First-principles data

trigonal Sr$_{3}$Ge$_{6}$O$_{9}$N$_{4}$ (P3, No. 143); DFT-r2SCAN; magnetic moment per formula unit 0.00 μB